First-principles data

* Rb3Ge2I7 (I4/mmm): r2SCAN+rVV10 unit cell volume (24 atoms) 1010 Å³
* monoclinic Pb4AsI5 (C2/m): HSE06 volume of the conventional unit cell 815.2 Å³, number of atoms in the cell 20
* trigonal MgCd2S2Te (P3m1): PBEsol unit cell volume (6 atoms) 162.2 Å³
* tetragonal Mn2AlPb (I4mm): LDA unit cell volume (8 atoms) 119.9 Å³, volume per atom 14.99 Å³
* orthorhombic Ta3V (Pmm2): r2SCAN conventional cell volume (76 atoms) 1305 Å³, volume per atom 17.17 Å³
* orthorhombic Pa2Ni6Ir2P (Amm2): r2SCAN unit cell volume (22 atoms) 314.6 Å³, volume per atom 14.30 Å³
* tetragonal Y2La2O (P4/mmm): PBEsol unit-cell volume (5 atoms) 123.2 Å³
* SrCuO2 (Cmcm): optB88-vdW conventional cell volume (Z = 4) 236.3 Å³